{"formula": "Au7Zn", "sg": "Fm-3m", "xc": "r2SCAN", "N_5d(E_F) of Au in states/(eV·Au atom)": 0.099, "N_3d(E_F) of Zn in states/(eV·Zn atom)": 0.003}
{"formula": "Cu₂NiYZn", "sg": "Imm2", "xc": "r2SCAN", "N_4d(E_F) of Y in states/(eV·Y atom)": 0.76, "N_3d(E_F) of Ni in states/(eV·Ni atom)": 0.51, "N_3d(E_F) of Cu in states/(eV·Cu atom)": 0.11, "N_3d(E_F) of Zn in states/(eV·Zn atom)": 0.010}